Computed values

Ti₄CaN₆ (space group C2/m); DFT-r2SCAN; net moment per formula unit 0.00 μB
rutile TiO2 (space group P42/mnm); r2SCAN+U+rVV10; total spin moment 0.00 μB per formula unit
U3Si2C2 (space group I4/mmm); DFT-HSE06 (remark: doubtful: it relaxed to a cell whose proportions differ from the given one's by over 8%); magnetic moment 6.08 μB per formula unit
PbS (space group Pnma); HSE06+D3; magnetic moment per formula unit 0.00 μB
Heusler AlVMn₂; r2SCANh; total spin moment 4.34 μB per formula unit
CsRbSr2Br6 (space group R32); DFT-r2SCAN; total magnetic moment per formula unit 0.00 Bohr magnetons
PaLa₆O₁₂ (space group R3̄); DFT-r2SCAN; magnetic moment 1.00 μB per formula unit
UPdRa₂O₆ (space group I4/m); r2SCAN+rVV10; net magnetic moment 0.00 μB/formula unit
Na2ScIO6 (space group R-3); DFT-r2SCAN; total spin moment 0.00 μB per formula unit
LuFe2O4 (space group R-3m); revPBE+D3 (remark: D3 may have made this false; in its own antiferromagnetic order); net magnetic moment 0.00 μB per formula unit
IrCr₅ (space group P4/mmm); PBEsol+SOC; total magnetic moment 0.55 μB per formula unit
Mn2Mo2Cr3Ru (space group Pmmm); DFT-PBEsol (remark: doubtful; another spin order may be lower); total magnetic moment per formula unit 3.13 Bohr magnetons
Ti26Ta3Nb3N32 (space group R3m); DFT-r2SCAN; total magnetic moment per formula unit 0.00 Bohr magnetons
VCrSiO₅ (space group C2/c); DFT-r2SCAN (remark: the magnetic order is undecided); total magnetic moment 0.00 μB per formula unit
BiS₂ (space group P2₁/c); r2SCAN+rVV10; magnetic moment 0.00 μB per formula unit
PX-phase TiPbO₃; r2SCAN+U; net moment 0.00 μB/formula unit